Formula; Symmetry; Functional; n-type pinning energy below the conduction band minimum [eV]
BaAl2Sb2O7; R32; r2SCAN with HSE06 band edges; 0.67